With r²SCAN, we obtain for orthorhombic YAlGe (Cmcm, no. 63) a Drude plasma frequency in the a direction of 4.8 eV, a plasma energy ħω_p in the b direction of 3.4 eV and a Drude plasma energy ħω_p in the c direction of 4.2 eV.

Calculations on monoclinic TaNbRh2Sn2 (Pm, no. 6) with r2SCAN shifted to the HSE06 gap yield a refractive index n for 589 nm light polarised at 32° to the c axis of 5.81, a n(589 nm) at 13° from the a axis of 5.83 and a b-axis refractive index at 589 nm of 5.84.

With r²SCAN, we obtain for orthorhombic La2AlSn (Amm2, no. 38) a softest optical mode frequency at q = 0 (negative if unstable) of 86.47 cm⁻¹.

With r²SCAN, we obtain for cubic ScMgRhSn (F-43m, no. 216) a volume per atom of 17.7 Å³/atom.

Calculations on the (001) face of Ti3P-type La3Ge (2 La termination above La, La, LaGe, LaGe, La, La, 2 La and Ge and, on the other side, LaGe termination above La) with r²SCAN yield a surface energy γ̄ (mean of top and bottom surfaces) of 0.87 J m-2 and an azimuthally averaged mean surface stress (tensile > 0) of 0.7 N/m.

With r²SCAN, we obtain for trigonal K2S2O6 (P321, no. 150) a main Raman peak position of 275 cm⁻¹, a percent of the area under the Raman spectrum due to the strongest band of 33, a scattering efficiency of the strongest Raman-active phonon of 89 ×10⁻⁹ per cm per sr, a total Raman efficiency S_tot of 270 ×10⁻⁹ per cm per sr and an average electronic dielectric constant of 2.19.

Calculations on monoclinic MgTi2S4 (C2/m, no. 12) with r²SCAN yield a Pugh's ductility index (B/G) of 1.62, a longitudinal elastic wave velocity (vl) of 6.45 km/s, a shear wave velocity of 3.75 km/s, a Debye sound velocity vD of 4.16 km/s, a Debye temperature TD of 470 K and a theoretical minimum κL of 1.1 W/(m K).

Calculations on PbCuF6 (P-1) with r2SCAN+U yield a highest spin moment in any atom-centred sphere of 0.82 μB.

Calculations on hole carriers in double perovskite Ba2LuSbO6 with r2SCAN + spin-orbit coupling yield a S at carrier concentration 1e+18 cm⁻³ and T = 900 K of 894 uV/K, a S at carrier concentration 1e+19 cm⁻³ and T = 900 K of 696 uV/K, a S at carrier concentration 1e+20 cm⁻³ and T = 900 K of 497 uV/K and a S at carrier concentration 1e+21 cm⁻³ and T = 900 K of 299 uV/K.

With r2SCAN+rVV10, we obtain for the 121Sb Mössbauer spectrum of La4SbP2 (Cmcm) an isomer shift (IS) at the Sb site relative to InSb of 1.17 mm/s, a Mössbauer quadrupole coupling of antimony of 4.00 mm/s, an electric field gradient Vzz at Sb of -9.13 ×10²¹ V/m² and a Sb-site field-gradient asymmetry parameter of 0.84.

Calculations on orthorhombic MgPdZn2Ga (Cmcm, no. 63) with r²SCAN yield a DOS at the Fermi level of 0.23 per eV per atom.

With r2SCAN+rVV10, we obtain for rhombohedral Na8OBr3Cl3 (R-3m, no. 166) an E above hull of 40 meV per atom, an E_coh per atom of 3.18 eV/atom and a mass per unit volume of 2.49 g/cm³.